DFT results

Zr6CoSe2 in P-62m was studied in r²SCAN, where its plasma energy ħω_p equals 3.14 eV, its √⟨v_F²⟩ equals 3.70 ×10⁵ m/s, its resistivity–mean free path product (ρλ) equals 18.8 ×10⁻¹⁶ Ω m², its lowest free-carrier plasma energy equals 1.77 eV, its plasma frequency along the direction where it is highest equals 4.82 eV and its product of bulk resistivity and mean free path (ρ<sub>0λ</sub>) along the optimal axis equals 8.16 ×10⁻¹⁶ Ω m².
Within r²SCAN, monoclinic MgZn(SO<sub>4</sub>)<sub>2</sub> in P2<sub>1</sub>/c, monoclinic is found to have a 3d orbital population per Zn atom (occupied states) of 10, an occupied Zn 3d band center relative to the valence band maximum of -4.08 eV, a 3p orbital population per S atom (occupied states) of 1.2, an occupied S 3p band center relative to the valence band maximum of -6.25 eV, a 2p orbital population per O atom (occupied states) of 5.0 and an occupied O 2p band center relative to the valence band maximum of -3.01 eV.